Simulation summary

Compound & Space group & Theory & Lowest optical phonon at the zone centre (negative if imaginary) [cm⁻¹] & Resistivity from phonons at 300 K (in the basal plane) [μΩ cm] & Resistivity from phonons at 300 K (along c) [μΩ cm] & Electron-phonon coupling constant λ & Electrons' mean free path at 300 K [nm] \\
\hline
Nb2WCN2 & No. 187 & DFT (PBEsol) & 136.2 & 25.76 & 173.9 & 0.239 & 7.975 \\